{"compound": "monoclinic O2Zr", "space_group": "P21/c, no. 14", "system": "complex of a vacancy on the O sublattice and Y on the Zr site", "method": "hybrid DFT (HSE06)", "net spin moment (charge +1) [μB]": 0, "net spin moment (charge 0) [μB]": 1, "net spin moment (charge -1) [μB]": 0}
{"compound": "MgO", "space_group": "Fm-3m", "system": "F on O's site next to Sc on Mg's site", "method": "hybrid DFT (HSE06)", "net spin moment (charge +2) [μB]": 0, "net spin moment (charge +1) [μB]": 1}
{"compound": "monoclinic HfO2", "space_group": "P21/c", "system": "Ca on Hf's site next to Si on Hf's site", "method": "hybrid DFT (HSE06)", "net spin moment (charge -2) [μB]": 0}
{"compound": "zinc-blende ZnSe", "space_group": "F-43m", "system": "vacancy of Se next to interstitial H", "method": "hybrid DFT (HSE06)", "net spin moment (charge +1) [μB]": 0, "net spin moment (charge -1) [μB]": 0}
{"compound": "β-Ga2O3", "space_group": "C2/m", "system": "Al on Ga's site next to Cl on O's site", "method": "hybrid DFT (HSE06)", "net spin moment (charge +1) [μB]": 0}
{"compound": "ordered Hf0.5Zr0.5O2", "space_group": "Pc, no. 7", "system": "La on the Zr site, ordered arrangement of the alloy atoms", "method": "hybrid DFT (HSE06)", "net spin moment (charge 0) [μB]": 1, "net spin moment (charge -1) [μB]": 0}
{"compound": "zinc blende SZn", "system": "complex of a vacancy on the S sublattice and Na on the Zn site", "method": "hybrid DFT (HSE06)", "net spin moment (charge +1) [μB]": 0, "net spin moment (charge -1) [μB]": 0}
{"compound": "wurtzite AlN", "space_group": "P63mc, no. 186", "system": "complex of a vacancy on the Al sublattice and Zn on the Al site", "method": "hybrid DFT (HSE06)", "remark": "Zn_Al–v_Al(-4) may not be converged; Zn_Al–v_Al can rearrange into a lower defect", "net spin moment (charge -4) [μB]": 0}
{"compound": "A-type La2O3", "system": "complex of Si on the La site and Si on the La site", "method": "hybrid DFT (HSE06)", "remark": "the host may rearrange around Si_La–Si_La(-2)", "net spin moment (charge -2) [μB]": 0}
{"compound": "4H-CSi", "system": "carbon divacancy", "method": "hybrid DFT (HSE06)", "net spin moment (charge -2) [μB]": 0}
{"compound": "rutile GeO2", "system": "complex of the H interstitial and a vacancy on the O sublattice", "method": "hybrid DFT (HSE06)", "remark": "the atom fills the vacancy", "net spin moment (charge +1) [μB]": 0}
{"compound": "zinc-blende GaAs", "space_group": "F-43m", "system": "C on As's site next to Te on As's site", "method": "hybrid DFT (HSE06)", "net spin moment (charge 0) [μB]": 0}